Formula, Symmetry, Method, Paramagnet's gap by DMFT [eV], Mass enhancement by DMFT, "Electronic heat capacity coefficient γ by DMFT, per formula unit [mJ/(mol K²)]", Instantaneous local moment by DMFT [μB], Lasting local moment by DMFT [μB]
Ru5ZnSi4, P4/mmm, "PBEsol+DMFT at 600 K with a fixed double counting, paramagnetic", 0.0, 1.10, 7.5, 1.406, 0.06